crystal & symmetry & functional & result \\
\hline
cubic NaLaZr$_2$O$_6$ & #225 & PET-MAD-S 1.6 (machine-learned potential) & unit cell volume 558.3 Å³; number of formula units Z 4 \\
rhombohedral LaScB$_2$Te$_6$ & #148 & r²SCAN & unit cell volume (hexagonal axes) 970.9 Å³; number of formula units Z 3 \\
beta-Ag2Te & P21/c & r²SCAN+rVV10 & unit cell volume (12 atoms) 269.9 Å³ \\
rhombohedral Ti$_2$Si$_3$C$_3$Sn$_2$ & #160 & SevenNet-0 (machine-learned potential) & unit cell volume (hexagonal axes, 30 atoms) 476.3 Å³ \\
hexagonal Cs$_2$O & #194 & MACE-MPA-0 (machine-learned potential) & unit cell volume 192.2 Å³; number of formula units Z 2 \\
Na3Fe2SbO6 & C2/m & r²SCAN+U & unit cell volume (24 atoms) 273.4 Å³ \\
Ti4NbN5 & C2/m & r²SCAN & unit cell volume 194.6 Å³; number of formula units Z 2 \\
LuNbO4 & Cmcm & r²SCAN & unit cell volume 373.2 Å³; number of atoms in the cell 24 \\